Calculated properties

r2SCAN+SOC run on tetragonal Y3AgZn2 [P4/mmm, No. 123] finished: volume of the unit cell = 137.9 Å³, number of atoms in the cell = 6
r2SCAN run on rhombohedral Eu3GdAl8 [R3m, No. 160] finished: volume of the unit cell (hexagonal axes) = 767.2 Å³, number of atoms in the cell = 36, volume per atom = 21.31 Å³
PBE run on RbK2AgCr2O8 [P-3m1] finished: volume of the unit cell (14 atoms) = 240.5 Å³
rVV10 run on monoclinic CI3F3Si [C2/m, No. 12] finished: volume of the unit cell (32 atoms) = 889.5 Å³
LDA run on zinc-blende GaSb [F-43m] finished: volume of the unit cell = 222.2 Å³, number of formula units Z = 4
vdW-DF3-opt2 run on tetragonal BaScSiF [P4/nmm, No. 129] finished: volume of the unit cell (Z = 2) = 197.2 Å³
r2SCAN run on Pr2SbO5F [P21/c] finished: volume of the unit cell (Z = 4) = 474.5 Å³, volume per atom = 13.18 Å³
r2SCAN run on trigonal AuSnCo6In4 [P3m1, No. 156] finished: volume of the unit cell (Z = 1) = 197.1 Å³
r2SCAN run on orthorhombic Sr3Ni2Zn9 [Immm, No. 71] finished: volume of the unit cell = 542.6 Å³, number of atoms in the cell = 28
GAM run on TiW2C2 [Immm] finished: volume of the unit cell (Z = 2) = 114.6 Å³, volume per atom = 11.46 Å³
PET-MAD-S 1.6 (machine-learned potential) run on tetragonal InGaSbAs [P4/nmm, No. 129] finished: volume of the unit cell (8 atoms) = 187.3 Å³, volume per atom = 23.42 Å³
r2SCAN run on tetragonal ordered Mg0.6Zn0.4S [I-4m2, No. 119] finished: volume of the unit cell (20 atoms) = 428.1 Å³